Li2MgGa3 (R-3m); r²SCAN; flat-surface solar absorptance 42 %; plasmonic FOM (−Re ε/Im ε) at 300 nm 1.54; power reflection coefficient at 300 nm 76 %; T_vis (daylight, 10 nm thick film) 12 %; variation of reflectance R with polarisation at 300 nm 5 points